compound	space group	method	result
orthorhombic CuRhFe<sub>2</sub>	#65	r2SCAN	energy above the ground-state hull 123 meV per atom; E<sub>coh</sub> per atom 4.69 eV/atom; N(E<sub>F</sub>) 0.56 per eV per atom; γ<sub>band</sub> 5.32 mJ/(mol K²); D<sub>calc</sub> 9.10 g cm⁻³
Ca2Ta2O7	Fd-3m	r2SCAN, harmonic	band-edge frequency ratio f<sub>upper</sub>/f<sub>lower</sub> of the first phononic bandgap calculated with r2SCAN (1 if no gap exists) 1.09; phonon zero-point energy computed with the r2SCAN functional 63.3 meV per atom; harmonic vibrational entropy at 298 K from r2SCAN 232 J/(mol K)
tetragonal Zn<sub>3</sub>CuBa<sub>2</sub>Ge<sub>4</sub>	#115	r2SCAN	energy above the ground-state hull 45 meV per atom; E<sub>coh</sub> per atom 3.18 eV/atom; N(E<sub>F</sub>) 0.30 per eV per atom; γ<sub>band</sub> 7.0 mJ/(mol K²); D<sub>calc</sub> 6.47 g cm⁻³
TiAg2	P6/mmm	PET-OMAD-S (machine-learned potential)	lowest zone-center optical phonon frequency (negative if imaginary) 22.66 cm-1; mean coefficient of linear thermal expansion at room temperature 9.473 ppm/°C; linear thermal expansion coefficient perpendicular to the c axis at room temperature 15.80 ppm/°C; linear thermal expansion coefficient parallel to the c axis at room temperature -3.185 ppm/°C; Grüneisen constant γ at room temperature 1.403; Cp (300 K) 72.33 J/(mol K)